Simulation summary

Compound, Symmetry, Functional, Hole mass (along c) [m_e]
orthorhombic FeRb2Te2, Ibam, r2SCAN+rVV10, 31